Within r²SCAN, a (001)-oriented surface of Nd2Co2Al (Immm, no. 71) is found to have a r²SCAN adsorption energy E_ads of molecularly adsorbed N2 of -0.83 eV.